Computed values

We ran r2SCAN on Cu1 Fe1 Mn6 in Pm-3, no. 200 (remark: doubtful) and found that its unit-cell volume (Z = 1) is 83.98 Å³.

We ran r2SCAN on Au3 Ga4 Pt1 in P4/mmm, no. 123 and found that its unit-cell volume (8 atoms) is 133.1 Å³.

We ran LDA on Hf3TiSe8 in Cmmm and found that its unit-cell volume is 519.0 Å³, its number of atoms in the cell is 24 and its volume per atom is 21.62 Å³.

We ran r2SCAN on MoCrB2 in Amm2 and found that its unit-cell volume is 76.00 Å³ and its number of formula units Z is 2.

When O7 Pb1 Sn2 Zr1 in P2_1/m, no. 11 is calculated with MACE-MPA-0 (machine-learned potential), the unit-cell volume is 327.7 Å³ and the number of formula units Z is 2.

When Cl2 H1 N1 Zr1 in Pnma, no. 62 is calculated with r2SCAN+rVV10, the unit-cell volume is 376.4 Å³ and the number of atoms in the cell is 20.

When Al1 Li1 Si1 in F-43m, no. 216 is calculated with r2SCAN+rVV10, the unit-cell volume (Z = 4) is 206.3 Å³.

When mercury(II) bromide (HgBr2) in P-3m1, no. 164 is calculated with r2SCAN+rVV10, the unit-cell volume is 88.05 Å³ and the number of atoms in the cell is 3.

We ran HSE06+D3 on Sb8 Te9 in R-3m, no. 166 and found that its unit-cell volume (hexagonal axes) is 1538 Å³ and its number of formula units Z is 3.

We ran optB88-vdW on Cu3 In8 Ir1 in Pm-3m, no. 221 and found that its unit-cell volume is 263.4 Å³ and its number of formula units Z is 1.

We ran r2SCAN on Zr2VAu in P4/mmm and found that its unit-cell volume is 77.52 Å³ and its number of formula units Z is 1.

When Cu1 Ni1 O4 Sr2 in P4/mmm, no. 123 is calculated with r2SCAN, the unit-cell volume is 103.5 Å³ and the number of formula units Z is 1.

We ran GFN1-xTB (tight binding) on B1 Ga2 In1 P4 in R3m, no. 160 and found that its unit-cell volume (hexagonal axes) is 495.4 Å³, its number of atoms in the cell is 24 and its volume per atom is 20.64 Å³.

We ran mBEEF on Mo2N in Pmmn and found that its unit-cell volume is 70.68 Å³ and its number of atoms in the cell is 6.

We ran MS1 on TaTiZnGa in I-4m2 and found that its unit-cell volume (8 atoms) is 123.3 Å³.

When Al2 Cu1 Ru1 in P4/mmm, no. 123 is calculated with PET-OMat-S (machine-learned potential), the unit-cell volume is 161.2 Å³ and the number of formula units Z is 3.